Computed values

Rb₃SbS₂F₄ (P3m1, no. 156) (start: HSE06) was studied in derived from G0W0@HSE06, where its band gap increase from HSE06 to G0W0 equals 1.97 eV.
Ba5H2Se3F10 (P1) was studied in derived from G0W0@HSE06, where its band gap increase from HSE06 to G0W0 equals 1.19 eV.
orthorhombic Ca2Si (Pnma) (start: HSE06) was studied in derived from G0W0@HSE06, where its band gap increase from HSE06 to G0W0 equals 0.25 eV.